Calculations on Ga2AlP2As (Imm2) with mBEEF yield a volume of the conventional unit cell of 254.4 Å³ and a number of formula units Z of 2.

With PET-OMAD-S (machine-learned potential), we obtain for Mg2GeSiN4 (I-4) a volume of the conventional unit cell of 179.1 Å³, a number of atoms in the cell of 16 and a volume per atom of 11.20 Å³.

With SevenNet-0 (machine-learned potential), we obtain for NaCl-type ScSe a volume of the conventional unit cell of 164.4 Å³, a number of atoms in the cell of 8 and a volume per atom of 20.55 Å³.

Calculations on RuSn8Zn15O32 (C2/m) with r²SCANh yield a volume of the conventional unit cell (Z = 2) of 1291 Å³ and a volume per atom of 11.53 Å³.

With r²SCAN, we obtain for GdRuO3 (Pnma) a volume of the conventional unit cell (20 atoms) of 234.2 Å³.

Calculations on Er4Ni3Ir (Pmm2) with r²SCAN yield a volume of the conventional unit cell of 156.2 Å³ and a number of formula units Z of 1.

With r²SCAN, we obtain for Sc4AsSe3 (I4/mmm) a volume of the conventional unit cell (Z = 2) of 326.7 Å³.

Calculations on Al10TiTa (P312) with PET-OMat-S (machine-learned potential) yield a volume of the conventional unit cell (12 atoms) of 195.2 Å³.

With PBEsol, we obtain for Ni3Rh5Pt (Imm2) a volume of the conventional unit cell of 229.0 Å³ and a number of formula units Z of 2.

With r²SCAN, we obtain for MgCd5SSe5 (R3) a volume of the conventional unit cell (hexagonal axes, 36 atoms) of 1001 Å³.

With PBE, we obtain for MnP-type IrSi a volume of the conventional unit cell of 115.1 Å³ and a number of atoms in the cell of 8.

With PBEsol, we obtain for PbSnBa2O6 (P4/mmm) a volume of the conventional unit cell of 148.8 Å³, a number of formula units Z of 1 and a volume per atom of 14.88 Å³.

Calculations on GaInCl2Br2 (C2/m) with LDA yield a volume of the conventional unit cell of 301.1 Å³ and a number of formula units Z of 2.

Calculations on In2O3 (Pbcn) with MACE-MPA-0+D3(BJ) (machine-learned potential) yield a volume of the conventional unit cell (20 atoms) of 251.6 Å³ and a volume per atom of 12.58 Å³.

With r²SCAN, we obtain for AcCN2F (P21/m) a volume of the conventional unit cell of 146.6 Å³, a number of atoms in the cell of 10 and a volume per atom of 14.66 Å³.

Calculations on V3Se4 (P63/m) with PBEsol yield a volume of the conventional unit cell of 255.9 Å³ and a number of atoms in the cell of 14.

Calculations on TiHfSe2Te2 (P3m1) with PBE+D3(BJ) yield a volume of the conventional unit cell of 148.1 Å³, a number of atoms in the cell of 6 and a volume per atom of 24.68 Å³.

With r²SCAN, we obtain for Al4Co3Fe2W (R-3m) a volume of the conventional unit cell (hexagonal axes, 30 atoms) of 357.3 Å³.

With r²SCAN, we obtain for VLi3S4 (P-43m) a volume of the conventional unit cell (Z = 1) of 208.6 Å³.

With r²SCAN, we obtain for CdKAs (P4/nmm) a volume of the conventional unit cell (6 atoms) of 165.5 Å³ and a volume per atom of 27.59 Å³.

With Hartree-Fock, we obtain for RbPS2 (Cc) a volume of the conventional unit cell (Z = 4) of 568.8 Å³.

Calculations on GaFeN2 (P3m1) with r²SCAN yield a volume of the conventional unit cell of 45.52 Å³ and a number of formula units Z of 1.

With r²SCAN, we obtain for Mn2AuGe (P4/mmm) a volume of the conventional unit cell (4 atoms) of 63.80 Å³ and a volume per atom of 15.95 Å³.

Calculations on ZnPd2In (Fm-3m) with HSE06 yield a volume of the conventional unit cell of 254.6 Å³ and a number of formula units Z of 4.

Calculations on GaTi2O (P63/mmc) with r²SCAN yield a volume of the conventional unit cell (Z = 2) of 101.7 Å³.

Calculations on Cu3Ni7 (R-3m) with PBEsol yield a volume of the conventional unit cell (hexagonal axes, Z = 3) of 318.9 Å³.

Calculations on Al2GaCuIr2Ti3 (Amm2) with r²SCAN yield a volume of the conventional unit cell (18 atoms) of 266.3 Å³.

Calculations on CoPd2Sb (Fm-3m) with PBEsol yield a volume of the conventional unit cell (Z = 4) of 241.9 Å³.

Calculations on Co7NiSi16 (Fm-3m) with r²SCAN yield a volume of the conventional unit cell of 1204 Å³ and a number of formula units Z of 4.

With PBEsol, we obtain for SrCdSb2 (P4/nmm) a volume of the conventional unit cell of 226.1 Å³ and a number of formula units Z of 2.

With r²SCAN, we obtain for NaTcF6 (R-3) a volume of the conventional unit cell (hexagonal axes) of 355.2 Å³, a number of formula units Z of 3 and a volume per atom of 14.80 Å³.

Calculations on Cu2CaSiS4 (I-42m) with HSE06 yield a volume of the conventional unit cell of 320.0 Å³ and a number of atoms in the cell of 16.